Compound; Space group; Theory; Result
C12H10Br3N2Sb; P-1; r2SCAN+rVV10; energy separation between the two highest valence bands 0.23 eV
Gd5AgS8; I-4; r²SCAN; magnetic moment per atom 0.50 μ_B/atom
ScFeRu; Imma; r2SCAN + spin-orbit coupling; "magnetocrystalline anisotropy energy per unit volume 1.38 MJ/m³; MCA energy 0.40 meV per magnetic atom; anisotropy field 5.5 T; magnetic hardness parameter κ 2.09; theoretical limit of the magnetic energy product (BH)_max 79 kJ/m³; spin magnetization 0.63 T"
C13H21BrN2O; P-1; r2SCAN+rVV10; "average Bader volume per C atom 9.5 Å³; average Bader volume per H atom 6.1 Å³; average Bader volume per O atom 19.8 Å³; average Bader volume per N atom 11.0 Å³; average Bader volume per Br atom 41.7 Å³"
CaLa4S5; I4/m; r2SCAN+rVV10; volume per atom 24.8 A^3/atom
cubic Laves phase HfZn2; -; r²SCAN; "n(Hf 5d) per atom summed over filled states 3.6; occupied Hf 5d band centre relative to EF -1.88 eV; n(Zn 3d) per atom summed over filled states 9.9; occupied Zn 3d band centre relative to EF -7.53 eV"
LaMgGa; P-62m; HSE06 + spin-orbit coupling; "undoped electrical conductivity over relaxation time at 300 K 22 ×10¹⁸ per Ω m s; undoped electrical conductivity over relaxation time at 600 K 26 ×10¹⁸ per Ω m s; undoped electrical conductivity over relaxation time at 900 K 33 ×10¹⁸ per Ω m s"
Sc5Al2Bi2; Cmce; r²SCAN; "Sc 3d contribution to N(EF) in states per eV per Sc atom 0.82; Al 3p contribution to N(EF) in states per eV per Al atom 0.25; Bi 6s contribution to N(EF) in states per eV per Bi atom 0.003; Bi 6p contribution to N(EF) in states per eV per Bi atom 0.056"